Computed values

| Crystal | Space group | Method | Remark | Result |
|---|---|---|---|---|
| GeMgMnO4 | Imma | r2SCAN meta-GGA | - | average spin moment per Mn atom including induced moments 4.95 μ_B |
| Na2GaVF8 | Cmmm | r²SCAN+U | - | average spin moment per V atom including induced moments 2 μ_B |
| CsHfNiS3 | P-1 | r2SCAN meta-GGA | - | average spin moment per Ni atom including induced moments 0.84 μ_B |
| Cl6Fr2Re | Fm-3m | r²SCAN+rVV10 | - | average spin moment per Re atom including induced moments 3 μ_B |
| Sr2Ag3RuO6 | C2/m | r2SCAN meta-GGA | - | average spin moment per Ru atom including induced moments 3 μ_B |
| La2Mn2O7Sr | I4/mmm | r2SCAN meta-GGA | - | average spin moment per Mn atom including induced moments 3.99 μ_B |
| Co2NiAlC | P4/mmm | r2SCAN meta-GGA | With all its spins parallel, the crystal lies 20 meV per spin above this order in r2SCAN, which is far more than in the model. So its spins don't follow the model, and none of these values can be relied on | average spin moment per Co atom including induced moments 0.82 μ_B |
| Li6Ru2O7 | P-1 | r2SCAN meta-GGA | - | average spin moment per Ru atom including induced moments 2 μ_B |
| MnO12P4 | P2_1/c | r²SCAN+U | - | average spin moment per Mn atom including induced moments 3 μ_B |
| Sc2Cr2O7 | C2/m | r2SCAN meta-GGA | - | average spin moment per Cr atom including induced moments 1.86 μ_B |
| Fe2NP2Sr2 | C2/m | r2SCAN meta-GGA | - | average spin moment per Fe atom including induced moments 3.27 μ_B |
| Ba3Fe2MoO9 | P-3m1 | r2SCAN meta-GGA | - | average spin moment per Fe atom including induced moments 4.72 μ_B |
| C26H22MnN12 | P-1 | r²SCAN+rVV10 | - | average spin moment per Mn atom including induced moments 5 μ_B |
| MgMnO6Y2 | C2/m | r²SCAN+U | - | average spin moment per Mn atom including induced moments 3 μ_B |
| Cr6GaAl | Pm-3 | r2SCAN meta-GGA | The state that began with all its spins parallel has lost its moments, and lies 179 meV per spin above this order in r2SCAN, which is far less than parallel spins do in the model. So its spins don't follow the model, and none of these values can be relied on | average spin moment per Cr atom including induced moments 3.16 μ_B |
| NiO6PoSr2 | C2/m | r2SCAN meta-GGA | - | average spin moment per Ni atom including induced moments 1.87 μ_B |